r2SCAN+rVV10 run on RbMgBr3 (P4/mbm) finished: magnetic moment = 0.00 μB per formula unit